formula & symmetry & system & method & result & lab value \\
\hline
tetragonal Ti$_{4}$NbCo$_{5}$ & P4/mmm & - & DFT-PBEsol & volume 13 Å³/atom & - \\
orthorhombic EuIrGa$_{2}$ & Cmcm & - & DFT-r2SCAN & sizes of spin moments (with spin-orbit coupling, Eu) 6.66 μB; net spin moment (with spin-orbit coupling) 6.85 μB per formula unit & - \\
tetragonal LaMn$_{4}$Sn$_{6}$ & I$\bar{4}$2m & - & DFT-r2SCAN & sizes of spin moments (with spin-orbit coupling, Mn) 3.38 μB & - \\
trigonal BiGaSO$_{6}$ & P312 & - & DFT-HSE06 & density 6.710 g/cm³; mean distance to the nearest neighbour 1.777 Å; lattice constant a 4.866 Å; lattice constant c 4.910 Å; mean distance from the S site to its 6 nearest neighbours 1.667 Å & - \\
triclinic Sr$_{4}$Hf$_{3}$SnO$_{12}$ & P$\bar{1}$ & at a temperature of 300 K & DFT-r2SCAN & lattice thermal conductivity 4.2 W/(m K); isotopically pure lattice thermal conductivity 4.3 W/(m K); lattice thermal conductivity in 100 nm grains 3.2 W/(m K); lattice thermal diffusivity 1.7 mm²/s; isochoric heat capacity 2.50 MJ/(m³ K); heat capacity weighted anharmonic linewidth percent of frequency 2.6 & - \\
tetragonal Y$_{2}$Zr$_{8}$O$_{19}$ & P$\bar{4}$m2 & - & DFT-r2SCAN & refractive indices for light polarised (across c) 2.250; refractive indices for light polarised (along c) 2.169 & Zr0.8Y0.2O1.9 (alloy, Fm-3m): refractive index 1.93 (film, visible range, approximate, packing density about 0.90, transmittance and reflectance fit) \\
trigonal VPt$_{3}$Te$_{8}$ & P$\bar{3}$m1 & - & rVV10 & density of states within about 0.4 eV of the Fermi level 0.532 states/eV per atom; spin polarisation near the Fermi level 39.59 %; largest spin moment on one atom 1.917 μB & - \\
ScTiNi4 & F-43m & - & DFT-r2SCAN & electrons per atom (filled shells, Sc 3d) 2.0; band centre from the Fermi level (filled shells, Sc 3d) -2.45 eV; electrons per atom (filled shells, Ti 3d) 2.9; band centre from the Fermi level (filled shells, Ti 3d) -2.15 eV; electrons per atom (filled shells, Ni 3d) 8.8; band centre from the Fermi level (filled shells, Ni 3d) -2.30 eV & - \\